DFT results

Compound; Symmetry; Method; Result
orthorhombic Ag₂Al₂CoTi; Amm2, #38; DFT (PBE); "cell volume 183.3 Å³; number of atoms in the cell 12"
tetragonal Ba₂CaO₉Ti₃; P4/mmm, #123; MACE-MPA-0 (machine-learned potential); "cell volume 189.8 Å³; number of formula units Z 1"